formula; symmetry; theory; V/N [Å³/atom]
Mg3SnO; Pm-3m, #221; LAK; 16.6